* V$_{2}$O$_{3}$ (divanadium trioxide) (C2/m), (100)-oriented surface, 9.9 Å thick: PBEsol+DMFT γ 8.850 mJ/(mol K²)
* Cu$_{2}$PdCo$_{4}$Ni (P4/mmm): PBEsol+DMFT γ 179.44 mJ/(mol K²)
* RhCo$_{2}$Pt, (100) slab, around 7 Å in thickness: PBEsol+DMFT γ 72.96 mJ/(mol K²)
* MoTiSiC$_{3}$ (P3m1): PBEsol+DMFT γ 7.236 mJ/(mol K²)
* TiMoAs$_{2}$ (Pmc2$_{1}$): PBEsol+DMFT γ 4.236 mJ/(mol K²)
* V3PtB4 (Pmmm), +3% biaxial strain in the (001) plane, other dimensions held: PBEsol+DMFT γ 22.408 mJ/(mol K²)
* NbW$_{2}$Re$_{4}$ (I4mm): PBEsol+DMFT γ 13.041 mJ/(mol K²)
* Ta$_{5}$Co (P2/m): PBEsol+DMFT γ 19.920 mJ/(mol K²)
* Zr$_{2}$Ti$_{2}$Fe$_{2}$As$_{3}$ (Ima2): PBEsol+DMFT γ 17.289 mJ/(mol K²)
* RuIr7 (Fm-3m): PBEsol+DMFT γ 16.952 mJ/(mol K²)
* ordered Hf$_{0.5}$Ti$_{0.5}$Te$_{2}$ (P2/m), under 1.5 GPa pressure: PBEsol+DMFT γ 2.664 mJ/(mol K²)
* Ca$_{2}$Ni$_{2}$O$_{5}$ (P4/mmm), +3.6% (110) biaxial strain, out-of-plane dimension fixed: PBEsol+DMFT (remark: doubtful: differences from other cells or methods may come from unequal k-meshes, smearings or other settings) γ 26.982 mJ/(mol K²)
* rhombohedral LaCuO$_{3}$, (0001) biaxial strain, ε = -0.5%: PBEsol+DMFT γ 3.655 mJ/(mol K²)
* CaFe$_{2}$SiP, (100) slab, ≈8 Å thick, Ca → Y substitution at the outermost Ca sites: PBEsol+DMFT (remark: doubtful: the cells may differ in a second way, such as a distortion that only some of them made, so their differences needn't come from the stated change) γ 22.815 mJ/(mol K²)
* Co$_{3}$PtSi$_{4}$ (R3): PBEsol+DMFT γ 10.904 mJ/(mol K²)
* TaNbGeSi$_{3}$ (P4mm): PBEsol+DMFT γ 4.176 mJ/(mol K²)
* W$_{4}$CoGaS$_{8}$ (F$\bar{4}$3m): PBEsol+DMFT γ 37.69 mJ/(mol K²)
* V$_{2}$S$_{3}$ (divanadium trisulfide) (R$\bar{3}$c): PBEsol+DMFT γ 6.920 mJ/(mol K²)
* Ti$_{6}$CN$_{5}$ (P$\bar{3}$1m): PBEsol+DMFT γ 8.86 mJ/(mol K²)
* GeTiTe3 (R-3), sheet, 1 layer: PBEsol+DMFT γ 15.995 mJ/(mol K²)
* WMoSn (I4/mmm): PBEsol+DMFT γ 2.139 mJ/(mol K²)
* AuNi$_{5}$ (Cmmm): PBEsol+DMFT γ 120.12 mJ/(mol K²)
* Ni$_{2}$AlSi$_{2}$ (P$\bar{3}$m1): PBEsol+DMFT γ 2.840 mJ/(mol K²)
* NbAl (Cmmm): PBEsol+DMFT γ 2.346 mJ/(mol K²)
* Zr$_{2}$Pd (Fmmm): PBEsol+DMFT γ 5.496 mJ/(mol K²)
* Ir$_{2}$CoAl$_{4}$ (P4/mmm): PBEsol+DMFT γ 11.459 mJ/(mol K²)
* W$_{2}$Mo (I4/mmm), (001)-oriented surface, 9.4 Å thick: PBEsol+DMFT γ 7.647 mJ/(mol K²)
* Ti$_{6}$Y$_{2}$N (P$\bar{3}$m1), under 4.5 GPa pressure: PBEsol+DMFT γ 21.483 mJ/(mol K²)
* HfZrMoZn (F$\bar{4}$3m): PBEsol+DMFT γ 8.672 mJ/(mol K²)
* Rh$_{2}$Ga$_{2}$Ge (P$\bar{3}$m1): PBEsol+DMFT γ 6.090 mJ/(mol K²)
* Ru$_{2}$NiGa$_{3}$ (P4/mmm): PBEsol+DMFT γ 7.878 mJ/(mol K²)
* Ir$_{2}$Ni$_{3}$Pt$_{9}$Ag$_{2}$ (I4/mmm): PBEsol+DMFT γ 59.54 mJ/(mol K²)